First-principles data

Calculations on tetragonal MoNb4Ge3 [#140] with optPBE-vdW yield a cell volume V of 531.4 Å³, a number of atoms in the cell of 32 and a volume per atom of 16.61 Å³.
Calculations on tetragonal AlRbF2Cl2 [#123] with HSE03 yield a cell volume V of 115.7 Å³, a number of formula units Z of 1 and a volume per atom of 19.28 Å³.
With r2SCAN+D3(BJ), we obtain for monoclinic MoZrSe4 [#8] a cell volume V (12 atoms) of 268.9 Å³.
Calculations on hexagonal Pd3Nb [#194] with r2SCAN+SOC yield a cell volume V of 122.4 Å³ and a number of atoms in the cell of 8.
Calculations on trigonal SnCl2O3S2 [#152] with rev-vdW-DF2 yield a cell volume V (Z = 3) of 480.3 Å³.
Calculations on fluorite-type Ga2Pt [#225] with LDA yield a cell volume V (12 atoms) of 202.7 Å³.
Calculations on tetragonal VHfCu2O4 [#123] with PBEsol yield a cell volume V (8 atoms) of 80.11 Å³ and a volume per atom of 10.01 Å³.
With r2SCAN, we obtain for Zr3C2 [C2/m] a cell volume V (20 atoms) of 314.0 Å³.
Calculations on Ti6IrBi [Pm-3] with r2SCAN yield a cell volume V of 135.5 Å³ and a number of atoms in the cell of 8.
Calculations on omega-phase titanium with PBEsol yield a cell volume V (3 atoms) of 49.33 Å³ and a volume per atom of 16.44 Å³.
Calculations on monoclinic zinc succinate (ZnH4C4O4) [#5] with r2SCAN yield a cell volume V of 273.0 Å³ and a number of atoms in the cell of 26.
Calculations on cubic titanium monoantimonide (TiSb) [#225] with r2SCAN yield a cell volume V of 176.6 Å³ and a number of formula units Z of 4.